At the PBEsol level, monoclinic Pd7Au in C2/m shows a unit cell volume of 238.1 Å³, a number of atoms in the cell of 16 and a volume per atom of 14.88 Å³.
At the PET-OMat-S (machine-learned potential) level, KIn2TiCl6 in R3 shows a unit-cell volume (hexagonal axes, Z = 3) of 942.0 Å³.